1. Ti-Cu-Ga compound Ti₄CuGa₅ in No. 83: r2SCAN, harmonic lowest optical phonon frequency ω_opt(Γ) in r2SCAN (< 0 if imaginary) 89 cm^-1, highest Γ-point phonon frequency without LO-TO splitting (r2SCAN) 279 cm^-1, minimum r2SCAN phonon frequency at cell-doubling zone-boundary points (negative if imaginary) 71 cm^-1, r2SCAN most negative phonon frequency (0 if no imaginary modes) 0 cm^-1, highest lattice vibrational frequency from the r2SCAN meta-GGA 299 cm^-1, ⟨ωph⟩ (r2SCAN) 183 cm^-1